antarcticite (CaCl2·6H2O), electron carriers by r2SCAN + spin-orbit coupling → thermopower at 300 K for a doping level of 1e+18 cm⁻³ -394 uV/K, thermopower at 300 K for a doping level of 1e+19 cm⁻³ -204 uV/K, thermopower at 300 K for a doping level of 1e+20 cm⁻³ -64 uV/K
RaEuCuFeO5 in P4mm by r2SCAN+U → shortest Fe–O bond length 1.85 Å, shortest Cu–O bond length 1.96 Å, shortest Eu–O bond length 2.42 Å, shortest Ra–O bond length 2.79 Å
Ca2Cu3Si in Cm by DFT (r2SCAN) → interband contribution to ε_2 at 0.5 eV 44, interband contribution to ε_2 at 0.75 eV 43, interband contribution to ε_2 at 1 eV 35, interband contribution to ε_2 at 1.25 eV 29, interband contribution to ε_2 at 1.5 eV 26, interband contribution to ε_2 at 2 eV 19
MnTi(BO3)2 in R-3 by GW (G0W0 from r2SCAN) → calculated minimum direct band gap 3.50 eV, calculated band gap with SOC 3.51 eV, quasiparticle renormalization factor Z at the VBM 0.69, Z(CBM) 0.67